First-principles data

With r2SCAN+D3(BJ), we obtain for Al5P3Sb2 in R3m (-4.5% (10-10) biaxial strain) a cell volume per atom of 22.2 A^3/atom.
Calculations on C11H16Cl2N2OPd in C2 with r2SCAN+rVV10 yield a cell volume per atom of 9.8 A^3/atom.
With r2SCAN+rVV10, we obtain for C10H10N4O3 in C2 a cell volume per atom of 8.9 A^3/atom.
With r2SCAN+rVV10, we obtain for Cu5InTe4 in P1 a cell volume per atom of 23.1 A^3/atom.
With TPSS, we obtain for MgPb3S2SeTe in I4mm ([110] axis strained uniaxially by +1.6%) a cell volume per atom of 28.4 A^3/atom.
Calculations on Ti6Nb4CoPd in I4/mmm (+1.5% (110) biaxial strain) with PBEsol yield a cell volume per atom of 16.0 A^3/atom.
Calculations on RbGaPH in P3m1 with r2SCAN yield a cell volume per atom of 21.3 A^3/atom.
Calculations on ScMgPd2 in Fm-3m with r2SCAN yield a cell volume per atom of 16.9 A^3/atom.